Crystal  Space group  Method  Remark  Enthalpy of formation [eV/atom]
Ag2Hg4B2Se3S5  P1  DFT (LDA)  doubtful: it includes the strain energy of another functional's geometry  -0.2